Simulation summary

When ordered CaTe0.25S0.75 (Pm-3m) is calculated with SCAN, the calculated band gap is 2.5 eV.

We ran PBE0@PBE on RbK3I4 (Pm-3m) and found that its calculated band gap is 5.7 eV.

We ran r²SCAN on Ni2Ga2Ge (P-3m1) and found that its calculated band gap is 0.0 eV.

When ZnMnTaVO6 (R3) is calculated with r²SCAN, the calculated band gap is 0.7 eV.

We ran HSEsol on CdGeN2 (cadmium germanium nitride) (Pmc21) and found that its calculated band gap is 1.6 eV.

When K4MgCr2F11 (C2/c) is calculated with HSE, the calculated band gap is 3.3 eV.

We ran G0W0 with spin-orbit coupling on CsAgS (Cmcm) and found that its calculated band gap is 3.5 eV.

We ran HSE on Zn3S2F2 (P42/nmc) and found that its calculated band gap is 3.5 eV.

When CsAuBr2 (I4/mcm) is calculated with r2SCAN+rVV10, the calculated band gap is 3.4 eV.

We ran HSE on GaIr3Se5 (Pmn21) and found that its calculated band gap is 0.8 eV.

We ran HSE on Mg8Pb3Ge (Pm-3m) and found that its calculated band gap is 0.2 eV.

When Nb2Ir2GaAs (P-4m2) is calculated with r²SCAN, the calculated band gap is 0.3 eV.

When rock-salt CsCl (Fm-3m) is calculated with HSE06@PBE, the calculated band gap is 6.3 eV. When CsCl (Pm-3m) is measured, the band gap is 8.3 eV.

When cubic BaF2 (Fm-3m) (-2% biaxial strain in the (111) plane) is calculated with DFT-LDA, the calculated band gap is 6.6 eV. Measurements on unstrained BaF2 (Fm-3m) find a band gap of 10.59 eV.

We ran r²SCAN on Cs2Ni3Sb4 (Cmcm) and found that its calculated band gap is 0.0 eV.

When c-boron monoarsenide (pressurized to 3 GPa) is calculated with GW (G₀W₀@PBEsol), the calculated band gap is 1.7 eV. Experimentally, BAs (zincblende, F-43m) at ambient pressure has a band gap of 1.82 eV.

We ran AM05 on SrSc2HfO6 (R32) and found that its calculated band gap is 2.9 eV.

We ran GW (G₀W₀@r2SCAN) on Cs2HfF6 (caesium hexafluorohafnate) (Fm-3m) (start: r²SCAN) and found that its calculated band gap is 11.5 eV.

We ran HSE on herzenbergite (stannous sulfide) and found that its calculated band gap is 1.1 eV. When it is measured, the band gap is 1.1 eV (herzenbergite, indirect).

When rock-salt NaCl (Fm-3m) (at 6 GPa) is calculated with GW (G₀W₀@PBEsol), the calculated band gap is 8.7 eV. When NaCl (Fm-3m) at ambient pressure is measured, the band gap is 8.6 eV (298 K).

We ran r²SCAN on PdBi (Cmcm) and found that its calculated band gap is 0.0 eV. Experimentally, PdBi (orthorhombic, Cmc21) has a band gap of 0 eV (a metal, no gap).

When rhombohedral diantimony tritelluride is calculated with HSE, the calculated band gap is 0.5 eV. In experiments on it, the band gap is 0.3 eV (300 K).

When TcP2 (Pnnm) is calculated with r²SCAN, the calculated band gap is 0.0 eV.

We ran an optimally tuned hybrid with spin-orbit coupling on LuI2Br (C2/m) and found that its calculated band gap is 5.0 eV.